DFT results

rhombohedral copper chromium fluoride Cu3CrF12 (space group No. 167)
functional: r2SCAN+U
ΔE_f: -1.99 eV per atom